{"compound": "CoRh2Pt", "space_group": "I-4m2", "method": "r2SCAN+SOC", "orbital moments (spins along c, Co) [μB]": 0.084, "orbital moments (spins along a, Co) [μB]": 0.081, "orbital moments (spins along a, Pt) [μB]": 0.044}
{"compound": "RbTi2Cl6", "space_group": "C2/m", "method": "r2SCAN+SOC", "orbital moments (spins along b, Ti) [μB]": -0.018, "orbital moments (spins along [1 0 −0.51], Ti) [μB]": -0.022}
{"compound": "MnRh4Zn2Sn", "space_group": "P4/mmm", "method": "r2SCAN+SOC", "orbital moments (spins along c, Rh) [μB]": -0.006}
{"compound": "MnV2SbO8", "space_group": "Cmmm", "method": "r2SCAN+SOC", "orbital moments (spins along b, Mn) [μB]": -0.017, "orbital moments (spins along b, V) [μB]": -0.020, "orbital moments (spins along c, Mn) [μB]": -0.015, "orbital moments (spins along c, V) [μB]": -0.019}